Calculated properties

| formula | symmetry | system | functional | metastable (0/+) CTL above the VBM [eV] |
|---|---|---|---|---|
| monoclinic HfO2 | P21/c | Ca on Hf's site next to a vacancy of O | r2SCAN | -0.04 |